DFT results

Compound & Symmetry & Case & Functional & Remark & Result \\
\hline
platinum copper boride (Pt2CuB2) & I4/mmm, #139 & - & r2SCAN meta-GGA & - & single-crystal elastic constant C11 275 GPa; single-crystal elastic constant C12 157 GPa; single-crystal elastic constant C13 181 GPa; single-crystal elastic constant C33 338 GPa; single-crystal elastic constant C44 86.3 GPa; single-crystal elastic constant C66 86.5 GPa \\
Zr2Al4C5 & R-3m & - & r2SCAN meta-GGA & - & bulk modulus 193 GPa \\
chalcopyrite ZnSnN2 & I-42d & electrons & r2SCAN+SOC & The undoped crystal's own electrons and holes change the coefficient by 10 μV/K or more up to 10¹⁸ per cm³ at 600 K and up to 10¹⁸ at 900 K, and the second set's often at heavier doping and lower temperature too. Those values hang on the gap, and on giving electrons and holes the same relaxation time. r2SCAN usually makes a gap too narrow. HSE06 gives these bands a gap of 1.18 eV & (PF/τ)_max (300 K) 0.86 ×10¹⁰ W/(m K² s); (PF/τ)_max (600 K) 2.5 ×10¹⁰ W/(m K² s); (PF/τ)_max (900 K) 4.8 ×10¹⁰ W/(m K² s) \\
lanthanum yttrium oxide (110) [Pnma]/magnesium bromide (0001) [P-3m1] interface & - & - & r2SCAN+rVV10 & - & ideal work of separation (W$_{sep}$) 0.218 J m⁻²; d$_{min}$ (film–substrate) 3.27 Å; interfacial dipole energy -0.0181 eV \\
monoclinic barium bismuth oxide & No. 12 & - & GGA-PBEsol & - & frequency of the lowest Γ-point optical mode (negative values denote imaginary frequencies) 49.26 cm⁻¹ \\
YInTeSe & No. 160 & - & HSE06 hybrid DFT & - & calculated smallest valence-to-conduction band separation at the same k-point 2.10 eV; calculated E$_{gap}$ with SO coupling 0.77 eV; calculated min. direct gap (incl. SOC) 2.02 eV \\
Sc$_{5}$RuAl$_{4}$ intermetallic & No. 123 & (100) surface plane, terminated by RuAl$_{3}$ (out of RuAl$_{4}$) over 5 Sc & r2SCAN meta-GGA & - & vacuum work function 4.1 eV \\
Na$_{2}$UZr$_{2}$Se$_{6}$ (sodium uranium zirconium selenide) & No. 12 & - & r2SCAN+rVV10 & - & U 6d electron count per atom (filled states) 2.4; U 5f electron count per atom (filled states) 3.0; occupied U 5f band center relative to the Fermi level -1.00 eV; Zr 4d electron count per atom (filled states) 2.7; Se 4p electron count per atom (filled states) 4.6; occupied Se 4p band center relative to the Fermi level -3.78 eV \\
Al$_{2}$Se$_{2}$Te & No. 109 & - & r2SCAN meta-GGA & without LO-TO splitting & maximum zone-center phonon frequency (no LO-TO splitting) 432 cm⁻¹ \\
Al$_{x}$Ga$_{1-x}$N (x = 0.5)/Al$_{x}$Ga$_{1-x}$N (x = 0.625), strained to AlN (0001) & - & - & HSE06+SOC & this method failed a lab check: barrier for holes & valence band step from Al$_{0.625}$Ga$_{0.375}$N to Al$_{0.5}$Ga$_{0.5}$N 0.155 eV \\
AgCuAl$_{2}$Se$_{4}$ (silver copper aluminum selenide) & No. 121 & - & HISS & - & calculated minimum vertical band gap 2.316 eV; reciprocal of the direction-averaged inverse hole effective mass 0.445 m_0; arithmetic mean of the Voigt and Reuss shear moduli 25.27 GPa; Young's modulus (Voigt–Reuss–Hill average) 67.22 GPa; elastic stiffness coefficient c$_{11}$ 88.21 GPa; elastic stiffness coefficient c$_{12}$ 59.51 GPa \\
In0.6875Ga0.3125As0.8125P0.1875/In0.4375Al0.5625As0.5P0.5 on InP(001) & - & - & HSE06+SOC & - & conduction band step from In$_{0.6875}$Ga$_{0.3125}$As$_{0.8125}$P$_{0.1875}$ to In$_{0.4375}$Al$_{0.5625}$As$_{0.5}$P$_{0.5}$ 0.736 eV; valence band step from In$_{0.4375}$Al$_{0.5625}$As$_{0.5}$P$_{0.5}$ to In$_{0.6875}$Ga$_{0.3125}$As$_{0.8125}$P$_{0.1875}$ 0.354 eV; calculated E$_{g}$(In$_{0.6875}$Ga$_{0.3125}$As$_{0.8125}$P$_{0.1875}$) 0.660 eV; calculated E$_{g}$(In$_{0.4375}$Al$_{0.5625}$As$_{0.5}$P$_{0.5}$) 1.75 eV \\